{"compound": "trigonal Ge5Si3", "space_group": "P3m1, #156", "method": "DFT-LDA", "unit cell volume [Å³]": 169.8, "number of formula units Z": 1}
{"compound": "BaPtIn2", "space_group": "Cmcm", "method": "DFT (PBE)", "unit cell volume [Å³]": 440.8, "number of formula units Z": 4, "volume per atom [Å³]": 27.55}
{"compound": "tetragonal MgGa2Te4", "space_group": "I-4, #82", "method": "HSE06 hybrid DFT", "unit cell volume (Z = 2) [Å³]": 457.9}
{"compound": "trigonal InFe2GaO6", "space_group": "P-3m1, #164", "method": "DFT (PBE)", "unit cell volume [Å³]": 114.2, "number of formula units Z": 1, "volume per atom [Å³]": 11.42}
{"compound": "monoclinic LiNb3O8 (lithium triniobate)", "space_group": "P2_1/c, #14", "method": "r2SCAN meta-GGA", "unit cell volume [Å³]": 551.0, "number of formula units Z": 4}
{"compound": "tetragonal ZrRh2Ni", "space_group": "P4/mmm, #123", "method": "HSE06 hybrid DFT", "unit cell volume (4 atoms) [Å³]": 57.19, "volume per atom [Å³]": 14.30}
{"compound": "orthorhombic TaW3", "space_group": "Immm, #71", "method": "r2SCAN+SOC", "unit cell volume [Å³]": 130.7, "number of atoms in the cell": 8}
{"compound": "Li3TlTiSe4", "space_group": "R3m", "method": "r2SCAN meta-GGA", "unit cell volume (hexagonal axes, 27 atoms) [Å³]": 730.4}
{"compound": "orthorhombic Li3(OH)2I", "space_group": "Cmcm, #63", "method": "r2SCAN+D4", "unit cell volume [Å³]": 508.8, "number of formula units Z": 4, "volume per atom [Å³]": 15.90}
{"compound": "Co2Pd14S7", "space_group": "P-43m", "method": "r2SCAN meta-GGA", "unit cell volume [Å³]": 714.4, "number of atoms in the cell": 46}
{"compound": "trigonal MgYAu2Hg2", "space_group": "P-3m1, #164", "method": "r2SCAN meta-GGA", "unit cell volume (6 atoms) [Å³]": 128.0}
{"compound": "monoclinic FeNb2S6", "space_group": "C2/m, #12", "method": "r2SCAN+rVV10", "unit cell volume (18 atoms) [Å³]": 345.8, "volume per atom [Å³]": 19.21}
{"compound": "rhombohedral Sc4IrCu2In", "space_group": "R-3m, #166", "method": "r2SCAN meta-GGA", "unit cell volume (hexagonal axes) [Å³]": 438.2, "number of atoms in the cell": 24}
{"compound": "orthorhombic HfTa2C3", "space_group": "Immm, #71", "method": "DFT (PBEsol)", "unit cell volume (12 atoms) [Å³]": 135.6}
{"compound": "calcite-type ScBO3", "space_group": "R-3c", "method": "HSE06 hybrid DFT", "unit cell volume (hexagonal axes) [Å³]": 300.3, "number of formula units Z": 6}
{"compound": "cubic BaSrTiNbO6", "space_group": "F-43m, #216", "method": "r2SCAN meta-GGA", "unit cell volume [Å³]": 517.9, "number of formula units Z": 4, "volume per atom [Å³]": 12.95}
{"compound": "tetragonal GdCo2P2", "space_group": "I4/mmm, #139", "method": "r2SCAN meta-GGA", "unit cell volume [Å³]": 139.7, "number of formula units Z": 2}
{"compound": "cubic RhPtGa2", "space_group": "Fm-3m, #225", "method": "DFT (PBE)", "unit cell volume (16 atoms) [Å³]": 234.9}
{"compound": "hexagonal La5AsTe3", "space_group": "P6_3/mcm, #193", "method": "r2SCAN meta-GGA", "unit cell volume [Å³]": 549.0, "number of formula units Z": 2}
{"compound": "triclinic Mo2S2SeTe", "space_group": "P1, #1", "method": "r2SCAN+D3(BJ)", "unit cell volume (6 atoms) [Å³]": 121.0}
{"compound": "monoclinic Li2CdI4", "space_group": "C2/m, #12", "method": "DFT (PBEsol)", "unit cell volume [Å³]": 457.8, "number of atoms in the cell": 14}
{"compound": "TiIrCoAl", "space_group": "F-43m", "method": "SevenNet-l3i5 (machine-learned potential)", "unit cell volume [Å³]": 218.5, "number of formula units Z": 4, "volume per atom [Å³]": 13.66}
{"compound": "orthorhombic SrCaMgAsSb", "space_group": "Cmc2_1, #36", "method": "DFT (PBEsol)", "unit cell volume [Å³]": 573.5, "number of formula units Z": 4}
{"compound": "rhombohedral Fe3Co4", "space_group": "R-3m, #166", "method": "MEAM (force field)", "unit cell volume (hexagonal axes, 21 atoms) [Å³]": 241.1}